YMgSiO4F (space group C2/c) by r2SCAN+U, scaled to measurement → r²SCAN+U emission energy Eem of Mn²⁺ 1.77 eV
Zn2AlO2N (space group Cmc2_1) by r2SCAN+U, scaled to measurement → r²SCAN+U emission energy Eem of Mn²⁺ 2.39 eV
struvite-type TlMgAsO4·6H2O by r2SCAN+U, scaled to measurement → r²SCAN+U emission energy Eem of Mn²⁺ 1.74 eV
SrBeF4 (space group I4_1/a) by r2SCAN+U, scaled to measurement → r²SCAN+U emission energy Eem of Mn²⁺ 2.51 eV
scheelite-type SrWO4 by r2SCAN+U, scaled to measurement → r²SCAN+U emission energy Eem of Mn²⁺ 2.26 eV
ordered Mg0.8Zn0.2S (space group I-4m2) by r2SCAN+U, scaled to measurement → r²SCAN+U emission energy Eem of Mn²⁺ 2.34 eV
LiZnAsO4 (space group R3) by r2SCAN+U, scaled to measurement → r²SCAN+U emission energy Eem of Mn²⁺ 2.46 eV